Calculated properties

Si3B7C3P7 [R3m]
functional: PBE
theoretical density: 3.00 g/cm3
decomposition energy (negative if stable): 39 meV/atom
atomization energy per atom: 5.59 eV atom⁻¹
density of states at the Fermi level: 0.05 per eV per atom

Li2GeTeO6 [R3]
functional: a calculation of effective masses (r2SCAN on HSE06's structure, without spin-orbit coupling)
hole effective mass in the lightest direction: 4.39 mₑ
mh* along the heaviest direction: 8.08 mₑ
splitting between the top two valence bands at the VBM: 0.16 eV
smallest splitting between the lowest and next conduction bands near the conduction band minimum: 3.09 eV
minimum splitting between the top two valence bands near the VBM: 0.02 eV
energy separation between the CBM and the opposite-spin conduction band edge: 0.00 eV

Mg7(HPO4)4(PO4)2 [P-1]
functional: DD-r2SCANH
Eg^dir − Eg (DD-r2SCANH): 0.11 eV

I [Cmce]
functional: PBE
magnetization M: 0.00 Bohr magnetons per atom

NiV2S4 [Fd-3m]
functional: PBEsol
magnetization M: 0.11 Bohr magnetons per atom

KNiFeF6 [P42/mmc]
functional: r2SCAN
maximum on-site magnetic moment: 3.96 μB
μ0M: 0.00 T
min(E_non-FM) − EFM: -144 meV per magnetic atom

Cr5F13 [P-1]
functional: r2SCAN+U
theoretical electronic band gap: 0.92 eV

NaAg2BiCl6 [C2/m]
functional: r2SCAN+rVV10
theoretical density: 4.37 g/cm3
decomposition energy (negative if stable): 17 meV/atom
atomization energy per atom: 2.94 eV atom⁻¹

SrZn5 [P6/mmm]
functional: r2SCAN
ρ(300 K): 15.2 μΩ-cm

MnOs(CN)2 [R-3m]
functional: r2SCAN
formation energy per atom: 0.20 eV atom⁻¹

Th2Rh [I4/mcm]
functional: r2SCAN
theoretical density: 12.21 g/cm3
atomization energy per atom: 6.37 eV atom⁻¹
density of states at the Fermi level: 0.998 per eV per atom

TiSiC2 [R3m], +2% uniaxial strain along [1-100], other dimensions held
functional: PBEsol
average nearest-neighbour interatomic distance: 1.935 Å
shortest Si nearest-neighbour distance: 1.906 Å
longest Si bond length in the first coordination shell: 1.946 Å

PbCuF4 [R-3]
functional: PBE
formation energy per atom: -1.90 eV atom⁻¹

LaRhPtGeSi [P4/nmm]
functional: r2SCAN
theoretical density: 9.65 g/cm3
decomposition energy (negative if stable): 95 meV/atom
atomization energy per atom: 5.74 eV atom⁻¹
density of states at the Fermi level: 0.55 per eV per atom

Na2LiFeF6 [P-3m1]
functional: SevenNet-0 (machine-learned potential)
min. optical phonon freq. at Γ (imag. as negative): -109.6 cm^-1

cubic perovskite RbCaH3
functional: G0W0 with spin-orbit coupling
theoretical electronic band gap: 6.21 eV